{"formula": "Br5 Cl2 Hg2 Rb3", "sg": "I4/mmm", "xc": "r2SCAN+rVV10", "mean electron effective mass [m_e]": 0.37}
{"formula": "C16H14N2O3S2", "sg": "P-1", "xc": "r2SCAN+rVV10", "mean electron effective mass [m_e]": 20.00}
{"formula": "Cd1 F7 Hf1 Rb1", "sg": "Cmcm", "xc": "r2SCAN meta-GGA", "mean electron effective mass [m_e]": 0.59}
{"formula": "double perovskite Sm2NiMnO6", "xc": "r2SCAN+U", "mean electron effective mass [m_e]": 2.00}
{"formula": "Al1 Ba2 O6 Ta1", "sg": "Fm-3m", "xc": "HSE06 hybrid DFT", "mean electron effective mass [m_e]": 0.83}
{"formula": "Al1 In1 La2 O6", "sg": "P21/c", "xc": "r2SCAN meta-GGA", "mean electron effective mass [m_e]": 0.67}
{"formula": "Al1 Li4 O6 Os1", "sg": "C2", "xc": "r2SCAN meta-GGA", "mean electron effective mass [m_e]": 8.90}
{"formula": "C13H13BrN2O2", "sg": "P21", "xc": "r2SCAN+rVV10", "mean electron effective mass [m_e]": 3.30}
{"formula": "Au1 Li3 Na2 O4", "sg": "C2/m", "xc": "r2SCAN meta-GGA", "mean electron effective mass [m_e]": 1.40}
{"formula": "Ho1 O2 Sc1 Se1", "sg": "P21/m", "xc": "r2SCAN meta-GGA", "mean electron effective mass [m_e]": 0.80}
{"formula": "CaBe2As2", "sg": "P-3m1", "xc": "r2SCAN meta-GGA", "mean electron effective mass [m_e]": 0.42}
{"formula": "Hg1 S1 Se1 Te1", "sg": "C2/m", "xc": "rVV10", "remark": "doubtful: the gap is so narrow that the bands may be inverted", "mean electron effective mass [m_e]": 0.35}
{"formula": "monoclinic AgCNS", "case": "-0.5% equibiaxial strain in (100)", "xc": "r2SCAN meta-GGA", "mean electron effective mass [m_e]": 0.70}
{"formula": "Rb2NiIO6", "sg": "C2/m", "xc": "r2SCAN meta-GGA", "mean electron effective mass [m_e]": 8.40}
{"formula": "Au1 Cs1 H6 Si1", "sg": "P1", "xc": "r2SCAN meta-GGA", "mean electron effective mass [m_e]": 0.81}
{"formula": "K1 O8 S2 Sm1", "sg": "P-1", "xc": "r2SCAN meta-GGA", "mean electron effective mass [m_e]": 6.40}
{"formula": "I1 La2 O8 Tl1", "sg": "C2/m", "xc": "r2SCAN meta-GGA", "mean electron effective mass [m_e]": 0.60}
{"formula": "Cd5 Hg3 S8", "sg": "P3m1", "case": "+1.6% equibiaxial strain in (11-20)", "xc": "GLLB-SC", "mean electron effective mass [m_e]": 0.11}
{"formula": "MgS2O6", "sg": "R3", "xc": "HSE06+D3(BJ)", "mean electron effective mass [m_e]": 0.75}
{"formula": "Mg2 O4 Zr1", "sg": "C2/m", "xc": "r2SCAN meta-GGA", "mean electron effective mass [m_e]": 0.85}
{"formula": "Cs5 F2 H4 Na1", "sg": "Cmmm", "xc": "DFT (PBEsol)", "mean electron effective mass [m_e]": 0.97}
{"formula": "Bi1 F5 Mg1", "sg": "Immm", "xc": "r2SCAN meta-GGA", "mean electron effective mass [m_e]": 0.87}
{"formula": "As1 Cu1 Pt1 S2", "sg": "Cmc21", "xc": "HSE06 + SOC", "mean electron effective mass [m_e]": 0.36}
{"formula": "Ag1 Cs2 I3", "sg": "Pnma", "xc": "r2SCAN+rVV10", "mean electron effective mass [m_e]": 0.37}